a-As28S72
functional: a learned potential
ρ_mass: 2.684 g/cm^3
total atom concentration: 36.686 atoms/nm³
average coordination: 2.277

orthorhombic Bi24V2O41 (P222), (0 1 1) surface plane
functional: r2SCAN meta-GGA
E_surf: 0.60 J/m^2

tetragonal Zr5AgIn4 (P4/mmm)
functional: r2SCAN meta-GGA
worst-axis ρ0λ: 41.3 ×10⁻¹⁶ Ω m²

maricite NaMnPO4 (Pnma)
functional: r2SCAN+U and HSE06
high-frequency relative permittivity: 2.79
ionic part of the relative permittivity: 12.4
refractive index: 1.67
n_max − n_min: 0.016
sub-bandgap reflectance: 0.063
αe: 7.14 Å³ per formula unit
experiment: refractive index = 1.674 (natrophilite, olivine type, at 589 nm, middle principal value, natural mineral)

monoclinic PdAg2Au6 (C2/m)
functional: r2SCAN meta-GGA
ωp: 6.78 eV
√⟨v_F²⟩: 10.6 ×10⁵ m/s
product of resistivity and mean free path: 11.9 ×10⁻¹⁶ Ω m²
plasma frequency along the direction where it is lowest: 6.26 eV
maximum plasma frequency: 7.40 eV
product of resistivity and electron mean free path along the most favourable axis: 10.3 ×10⁻¹⁶ Ω m²

La3NbO7 (Cmcm)
functional: r2SCAN meta-GGA
second-order elastic constant C44: 61.7 GPa
second-order elastic constant C55: 90.1 GPa
second-order elastic constant C66: 66.9 GPa

orthorhombic GaAl3Sb4 (Pmm2), point defect Te_Sb (next to 3 Al and 1 Ga), 1 out of 16
functional: rev-vdW-DF2
remark: doubtful: it includes the strain energy of another functional's geometry
substitution energy E_sub: 0.43 eV

Ba2Nb2O7 (Cmc21), at 300 K
functional: r2SCAN meta-GGA
third- to second-order force ratio F3/F2 in percent at classical thermal displacements: 15
four-phonon percentage of the total scattering rate of heat-carrying phonons: 9
tunnelling contribution as a percentage of thermal conductivity: 23